DFT results

1. HfZrBr₈ (P2): PET-OMAD-S+D3(BJ) (machine-learned potential) unit cell volume 294.1 Å³, number of formula units Z 1
2. In₄NSb₃ (Pmm2): HSE03+SOC unit cell volume 232.3 Å³, number of formula units Z 1
3. wurtzite AlN (P63mc): PET-OMAD-S (machine-learned potential) unit cell volume 41.86 Å³, number of atoms in the cell 4, volume per atom 10.47 Å³
4. Sn₃S₅Se (Cm): HSE06+D3 unit cell volume 431.9 Å³, number of formula units Z 2